Simulation summary

TiNb$_{4}$In intermetallic in Cmmm
functional: DFT (PBEsol)
volume of the unit cell (Z = 2): 212.3 Å³

indium aluminum gallium antimonide (In$_{3}$AlGaSb$_{5}$) in Cm
functional: DFT (PBEsol)
unit-cell volume: 643.6 Å³
number of formula units Z: 2
volume per atom: 32.18 Å³

Mo$_{2}$Co$_{5}$NiAl$_{4}$ intermetallic in I4/mmm
functional: r2SCAN+rVV10
volume of the conventional unit cell: 280.7 Å³
number of formula units Z: 2

AgAlS2 in P3m1
functional: PBEsol+D3(BJ)
unit cell volume (4 atoms): 70.08 Å³

TiMo$_{7}$ intermetallic in Cmmm
functional: DFT (PBEsol)
cell volume: 245.7 Å³
number of formula units Z: 2

Ni(NO$_{3}$)$_{2}$ in C2/c
functional: r2SCAN+U+rVV10
unit cell volume: 931.7 Å³
number of formula units Z: 8

hexagonal diamond Sn in P63/mmc
functional: GFN1-xTB (tight binding)
unit-cell volume (4 atoms): 138.1 Å³

CsCd(SCN)$_{3}$ in P2$_{1}$/c
functional: DFT (r2SCAN)
volume of the conventional unit cell (44 atoms): 990.0 Å³

ordered Ga$_{0.5}$Al$_{0.5}$BAs$_{2}$ in Imm2
functional: DFT (PBEsol)
unit cell volume (32 atoms): 582.1 Å³
volume per atom: 18.19 Å³

In2Ga3As2Sb3 in Imm2
functional: PET-MAD-S 1.6 (machine-learned potential)
unit cell volume: 573.9 Å³
number of formula units Z: 2
volume per atom: 28.69 Å³

BaSrHfZrO6 in F-43m
functional: DFT (PBE)
volume of the unit cell: 586.1 Å³
number of atoms in the cell: 40
volume per atom: 14.65 Å³

ordered Cd$_{0.5}$Hg$_{0.5}$Se in P$\bar{4}$m2
functional: DFT (r2SCAN)
unit cell volume (4 atoms): 117.2 Å³

I$_{2}$O$_{5}$ in P2$_{1}$
functional: r2SCAN+D4
unit cell volume: 217.1 Å³
number of atoms in the cell: 14
volume per atom: 15.51 Å³

cesium iridium oxide (Cs$_{2}$Ir$_{5}$O$_{10}$) in P$\bar{1}$
functional: DFT (r2SCAN)
unit-cell volume: 292.2 Å³
number of formula units Z: 1

sodium lutetium selenide (NaLuSe$_{2}$) in R$\bar{3}$m
functional: PET-OMAD-S (machine-learned potential)
conventional cell volume (hexagonal axes, Z = 3): 291.2 Å³
volume per atom: 24.26 Å³

TiOBr$_{2}$ in C2/m
functional: r2SCAN+rVV10
unit cell volume: 345.9 Å³
number of atoms in the cell: 16
volume per atom: 21.62 Å³

vanadium molybdenum oxide (VMoO$_{5}$) in P4/n
functional: PET-OMat-S (machine-learned potential)
conventional cell volume: 205.3 Å³
number of atoms in the cell: 14

bismuth zirconium telluride (Bi$_{3}$Zr$_{2}$Te$_{4}$) in P$\bar{3}$
functional: r2SCAN+rVV10
cell volume (Z = 2): 624.4 Å³

yttrium scandium antimonide (Y$_{5}$ScSb$_{6}$) in C2/m
functional: r2SCAN+rVV10
cell volume V: 692.2 Å³
number of atoms in the cell: 24

Rh$_{3}$Al intermetallic in Pmmn
functional: SevenNet-0 (machine-learned potential)
conventional cell volume: 112.7 Å³
number of atoms in the cell: 8

Zn3In2Te6 in P3m1
functional: PBEsol+D4
conventional cell volume: 326.3 Å³
number of formula units Z: 1

BaCrRuH6 in P42/mmc
functional: DFT (r2SCAN)
unit cell volume (18 atoms): 243.4 Å³
volume per atom: 13.52 Å³

In5As4Sb in R3m
functional: GAM
conventional cell volume (hexagonal axes, 30 atoms): 974.3 Å³

lithium silver sulfide (LiAgS) in Pmn2$_{1}$
functional: r2SCAN+D3(BJ)
conventional cell volume: 103.6 Å³
number of formula units Z: 2